DFT results

Within PBEsol, CuGa6Ti3Zn2 (space group C2/m) is found to have a volume of the unit cell of 345.6 Å³ and a number of atoms in the cell of 24.
Within MACE-MPA-0 (machine-learned potential), Hf2MoPt (space group P4/mmm) is found to have a volume of the unit cell of 72.95 Å³ and a number of formula units Z of 1.
Ni2InSnBi2 (space group P42/mcm) was studied in PBEsol, where its volume of the unit cell (12 atoms) equals 259.5 Å³.
Within PBEsol, C2NTi3 (space group Immm) is found to have a volume of the unit cell (12 atoms) of 116.3 Å³ and a volume per atom of 9.690 Å³.
SnPbAs2 (space group R3m) was studied in r2SCAN+rVV10, where its volume of the unit cell (hexagonal axes, 12 atoms) equals 299.7 Å³.
CSi3 (space group R3m) was studied in PET-MAD-S 1.6 (machine-learned potential), where its volume of the unit cell (hexagonal axes) equals 174.8 Å³, its number of atoms in the cell equals 12 and its volume per atom equals 14.56 Å³.
Within r2SCAN+D3(BJ), BiSbSe2Te (space group R3m) is found to have a volume of the unit cell (hexagonal axes) of 447.6 Å³ and a number of atoms in the cell of 15.
Sb2Te3 (space group C2/m) was studied in LDA, where its volume of the unit cell equals 315.1 Å³ and its number of atoms in the cell equals 10.